First-principles data

r2SCAN+U gives spinel zinc manganite a mean electron mass of 1.20 electron masses.